| crystal | symmetry | theory | result |
|---|---|---|---|
| Mg5Sc3 | I4/mmm | SOGGA11 | unit-cell volume (Z = 2) 394.0 Å³ |
| triclinic LaGeNbSe5 | P1, #1 | r²SCAN+rVV10 | unit-cell volume (Z = 6) 1266 Å³ |
| orthorhombic NiCo2Si6 | Immm, #71 | PBEsol | unit-cell volume 228.1 Å³; number of formula units Z 2 |
| trigonal CoAgCs2I6 | P-3m1, #164 | SevenNet-l3i5+D3(BJ) (machine-learned potential) | unit-cell volume 380.6 Å³; number of atoms in the cell 10; volume per atom 38.06 Å³ |